HSEsol predicts that ordered CdSe0.5Te0.5 [R3m] (-1.2% biaxial strain in the (0001) plane) has a calculated minimum direct energy gap of 0.831 eV.

Experiment gives AlAs (F-43m) a smallest direct gap of 2.95 eV (zincblende, 300 K). LDA gives zinc-blende AlAs [F-43m] a calculated minimum direct energy gap of 1.972 eV.